Calculated properties

formula & symmetry & functional & hole effective mass in the ab plane [m0] & hole effective mass along c [m0] \\
\hline
PbMgCoF6 & P-31c & r2SCAN+U & 5.6 & 3.3 \\
6H-CsNiF3 & - & r2SCAN+U & 10 & 37 \\